Simulation summary

r²SCAN+rVV10, harmonic gives rhombohedral thallium lutetium selenide (TlLuSe2) (R-3m, No. 166) a phonon cutoff frequency from r2SCAN of 201 cm^-1, a phonon ω_min (r2SCAN, negative if imaginary, else 0) of 0 cm^-1, a lowest Γ-point optical phonon wavenumber from vdW-corrected r2SCAN (negative values denote imaginary modes) of 43 cm^-1, a Tl phonon band center from r2SCAN of 44 cm^-1 and a 1D u_rms(Tl) at 298 K (r2SCAN+rVV10) of 0.148 angstrom.